DFT results

Ba8PN2 [C2/m, No. 12] | r²SCAN+rVV10 (remark: metallic, and in good metals electrons carry most of the heat) | B/G ratio 2.64 | vl 1.84 km s⁻¹ | shear-wave speed cs 0.92 km s⁻¹ | Debye sound velocity vD 1.03 km s⁻¹ | θD 82 K | κph,min 0.15 W/m·K
Rb2CaFeF6 [I4/mmm, No. 139] | r²SCAN+U | electron effective mass 2.10 mₑ
Gd2Si2O7 [C2/m, No. 12], temp. 300 K | r2SCAN meta-GGA | κL 6.3 W/m·K | lattice contribution to thermal conductivity in the isotopically pure limit 6.3 W/m·K | κL at 100 nm grain size 4.2 W/m·K | lattice heat diffusivity 2.9 mm²/s | CV per unit volume 2.14 MJ/(m³ K) | heat-capacity-weighted phonon–phonon linewidth in per cent of frequency 2.1
K4Ti2(PO4)F9 [P2_1/c, No. 14] | r2SCAN meta-GGA | Vzz(P) -3.60 ×10²¹ V/m² | EFG asymmetry (P) 0.11
Pt(001)/Hf-terminated SrHfO3(101) (orthorhombic perovskite type) stack | r²SCAN+rVV10 (remark: this method failed a lab check: a work of adhesion's change between two substrates) | work of separation 1.84 J/m^2 | adhesion work (no more than twice the surface energy of the metal) 1.84 J/m^2 | angle of contact 105 degrees
BaV2N4 [P-31m] | HSE06 hybrid DFT | calculated Eg 2.23 eV
Ga2Te5(100) [I4/m]/CeO2(111) [Fm-3m] interface | r²SCAN+rVV10 | work of separation 0.307 J/m^2 | shortest interatomic distance across the interface 3.24 Å | interface dipole potential step ΔV -0.270 eV
Ag2CuPO4 [P1] | HSE06 + spin-orbit coupling | intrinsic σ/τ along the most conductive axis at 900 K 0.00077 ×10¹⁸ per Ω m s | undoped σ/τ along the second-best conducting axis at 900 K 0.00042 ×10¹⁸ per Ω m s | smallest principal value of intrinsic σ/τ at 900 K 0.00028 ×10¹⁸ per Ω m s
HfCuGa [P6_3/mmc, No. 194] | r2SCAN meta-GGA | absorption cross section per unit volume of a small sphere in water from 400 to 700 nm 16 μm²/μm³ | absorption cross section per unit volume of a small sphere in water from 700 to 1350 nm 7.2 μm²/μm³
sulvanite Cu3NbS4 [P-43m], Ti on Nb's site | r²SCAN with HSE06 band edges | acceptor ionization energy (-1/0) 0.30 eV | (-1/0) charge transition level below the CBM 2.33 eV
MnPd5Sn3 [P6_3/mcm, No. 193] | r2SCAN meta-GGA | 5p-projected electron count per Sn site in the occupied bands 2.7 | DOS-weighted average of E − EF over occupied Sn 5p states -3.82 eV
CsV2O4(IO3)3 [Ima2, No. 46] | r2SCAN meta-GGA | average Bader charge of Cs 0.93 e | average Bader charge of V 2.34 e | average Bader charge of I 2.73 e | average Bader charge of O -1.06 e
HfIr6Sn [P4/mmm, No. 123] | mBEEF | calculated Eg 0.00 eV
Ge2Si [I4/mmm, No. 139], initialized in the MoSi2-type phase | AM05 | DOS within ~0.2 eV of EF 0.423 states/eV per atom | mean Fermi speed 12.12 10⁵ m/s | relative total energy (I4/mmm phase taken as zero) -4.03 meV per atom
Nb2Ni [I4/mcm, No. 140], Mo_Nb center, 1 out of 16 | r2SCAN meta-GGA | substitutional energy 0.36 eV
PdAu2Zn2 [R-3m, No. 166] | r2SCAN meta-GGA | NN Au–Zn separation 2.62 Å | NN Pd–Zn separation 2.66 Å